Simulation summary

NiPt2Se6 (R-3) by r²SCAN+D3(BJ) => density of states within about 0.4 eV of the Fermi energy 0.365 states/eV per atom, highest zone-center phonon frequency of the computed cell 266.8 cm^-1, alloy formation enthalpy from the P-3m1 parent compounds NiSe2 and PtSe2 12.58 meV/atom
Mn3Rh (P-4m2) by BEEF-vdW => density of states within about 0.4 eV of the Fermi energy 1.070 states/eV per atom, maximum spin magnetic moment on a single atom 2.301 μB [observed: Mn3Rh (phase not stated): ordered moment 3.6 μB (for Mn, 77 K, neutron diffraction)]
C20H20F6O4PS12 (P-1), +0.75% uniaxial strain along [010] by rVV10 => density of states within about 0.4 eV of the Fermi energy 0.068 states/eV per atom
WPt5 (P4/mmm) by hybrid DFT (HSE06) => density of states within about 0.4 eV of the Fermi energy 0.851 states/eV per atom
Ta4NbMo3 (Pmmm) by DFT (PBEsol) => density of states within about 0.4 eV of the Fermi energy 0.919 states/eV per atom
CaSc2Pt3 (P4/mmm), Ni_Pt (14-fold site), 1 in 12 by DFT (LDA) => density of states within about 0.4 eV of the Fermi energy 0.524 states/eV per atom
ScZrBi (I4/mmm), Ta substituting for Zr, 1 in 10 by r²SCAN+rVV10 => density of states within about 0.4 eV of the Fermi energy 0.888 states/eV per atom
LuIr3B2 (P6/mmm) by r²SCAN-L => density of states within about 0.4 eV of the Fermi energy 0.325 states/eV per atom
Nb2RhS6, sheet by DFT (LDA) => density of states within about 0.4 eV of the Fermi energy 0.412 states/eV per atom
Ag2CdSe4 (I41/a) by r²SCAN+rVV10 (remark: doubtful: the cell's symmetry or starting geometry may have kept it from a lower structure) => density of states within about 0.4 eV of the Fermi energy 0.325 states/eV per atom
Sr4MgZnAl2In4 (P1) by DFT (LDA) => density of states within about 0.4 eV of the Fermi energy 0.412 states/eV per atom, alloy formation enthalpy from the Cm parent compounds Sr2MgAlIn2 and Sr2ZnAlIn2 4.216 meV/atom
Hf3ZrCN3 (Pm-3m), Cl_N, 1 in 12 by MS-B86bl => density of states within about 0.4 eV of the Fermi energy 0.273 states/eV per atom
Sc4GeTe3 (Cmmm) by DFT (LDA) => density of states within about 0.4 eV of the Fermi energy 0.519 states/eV per atom
WMo5C3 (Cm), V_W[0], 36-atom cell by HSE12s => density of states within about 0.4 eV of the Fermi energy 0.400 states/eV per atom
Zn8InGa3Mg4 (P-1) by hybrid DFT (HSE06) => density of states within about 0.4 eV of the Fermi energy 0.296 states/eV per atom, alloy formation enthalpy from the C2/m parent compounds Zn2GaMg and Zn2InMg 5.486 meV/atom
MgHf2C (R3m), Si substituting for C, 1 in 7 by HISS => density of states within about 0.4 eV of the Fermi energy 0.437 states/eV per atom
Mo3ReS6Te2 (Imm2), +1.5% biaxial strain in the (010) plane, other dimensions held by rev-vdW-DF2 => density of states within about 0.4 eV of the Fermi energy 0.326 states/eV per atom, E_strain 5.095 meV/atom, average in-plane normal stress (+ tensile, − compressive) 2.834 GPa
Mg4Au5Cu (P4/mmm) by DFT (r2SCAN) => density of states within about 0.4 eV of the Fermi energy 0.261 states/eV per atom
ordered Pt3Al0.5Ga0.5 (Fm-3m), 1 + 1 superlattice by DFT (LDA) => density of states within about 0.4 eV of the Fermi energy 0.606 states/eV per atom
FePtPd14 (Amm2) by HISS => density of states within about 0.4 eV of the Fermi energy 0.382 states/eV per atom, spin polarisation of the electronic states near the Fermi level -60.66 %, maximum spin magnetic moment on a single atom 3.650 μB
Nb3B4 (C2/m), F_B (9-fold site), 1 in 20 by r²SCAN+rVV10 => density of states within about 0.4 eV of the Fermi energy 0.282 states/eV per atom
Bi3RuSc2O9 (P-3m1), on the lattice of Bi3RuFe2O9 by GAM => density of states within about 0.4 eV of the Fermi energy 0.292 states/eV per atom, spin polarisation of the electronic states near the Fermi level -64.39 %, maximum spin magnetic moment on a single atom 1.018 μB
Y2Pt2Sn (P4/mbm) by hybrid DFT (HSE06) => density of states within about 0.4 eV of the Fermi energy 0.376 states/eV per atom
Ti3Te2 (I4/mmm) by BEEF-vdW => density of states within about 0.4 eV of the Fermi energy 0.925 states/eV per atom
VPt4 (C2/m) by rMS-RPBEl => density of states within about 0.4 eV of the Fermi energy 1.102 states/eV per atom
CaY3Zr2N6 (C2/m) by DFT (LDA) => density of states within about 0.4 eV of the Fermi energy 0.144 states/eV per atom
Ba2Ir3O8 (C2/m) by SG4 => density of states within about 0.4 eV of the Fermi energy 0.469 states/eV per atom
TiNbGa6 (P4/mmm), Pb_Ga (next to 8 Ga and 4 Nb), 1 in 24 by DFT (r2SCAN) => density of states within about 0.4 eV of the Fermi energy 0.247 states/eV per atom
TiIrGa5 (P4/mmm) by vdW-DF2 => density of states within about 0.4 eV of the Fermi energy 0.480 states/eV per atom
IrGa4Al (I4/mcm) by WC (remark: doubtful: the result may owe much to the strain of another method's geometry) => density of states within about 0.4 eV of the Fermi energy 0.359 states/eV per atom
SrCaAuAl (Amm2), Al_Sr[0], 24-atom cell by hybrid DFT (HSE06) => density of states within about 0.4 eV of the Fermi energy 0.530 states/eV per atom
AgInSn (P2/m), V_Sn[0], 24-atom cell by DFT (r2SCAN) => density of states within about 0.4 eV of the Fermi energy 0.371 states/eV per atom